Calculated properties

At the HSEsol level, monoclinic As3 Sb1 Si2 Zn2 in C2, no. 5 shows a m_e* of 0.15 m0.
At the r²SCAN level, Mg2SnF6 in P-31m shows a bulk modulus B of 75 GPa.